First-principles data

Compound & Space group & System & Theory & Huang-Rhys factor of the defect & Width of the acceptor-related luminescence band at room temperature [eV] \\
\hline
CuNbO$_{3}$ & No. 12 & Ni at the Cu position & the study of a defect (r²SCAN, along one configuration coordinate) & 7.9 & 0.37 \\